We ran DFT-r2SCAN on Ga₂In₃Sr₃ (Cmcm, orthorhombic) and found that its free-carrier plasma frequency is 2.62 eV, its RMS Fermi velocity is 5.45 ×10⁵ m/s, its product of resistivity and mean free path is 39.9 ×10⁻¹⁶ Ω m², its ħω_p,min is 2.05 eV, its ħω_p (max) is 3.49 eV and its ρ × λ (best axis) is 22.2 ×10⁻¹⁶ Ω m².

When a Si–O defect pair (Si_La–Oᵢ) in A-lanthanum(III) oxide is calculated with PBE0, the E_bind for (Si_La-Oᵢ)•• from Si_La• + Oᵢ• (positive means attraction) is 0.33 eV, the E_bind for (Si_La-Oᵢ)• from Si_La• + Oᵢ× (positive means attraction) is -0.19 eV and the E_bind for (Si_La-Oᵢ)′ from Si_La• + Oᵢ′′ (positive means attraction) is 1.04 eV.

When ordered AgSn₀.₅Ge₀.₅Br₃ (R3, rhombohedral) is calculated with r2SCAN+rVV10 shifted to the HSE06 gap, the RI (long-wavelength limit) is 2.25, the high-frequency dielectric constant ε_∞ is 5.05, the index of refraction n for 589 nm light is 2.40, the long-wavelength refractive-index anisotropy is 0.018, the optical birefringence at 589 nm is 0.027 and the Abbe no. is 9.9.

We ran DFT-r2SCAN on Ru₂Y₂Ge₂C (C2/m, monoclinic) and found that its nearest-neighbour bond length d(Ru–C) is 1.86 angstrom, its nearest-neighbour bond length d(Ru–Ge) is 2.44 angstrom and its nearest-neighbour bond length d(Y–C) is 2.66 angstrom.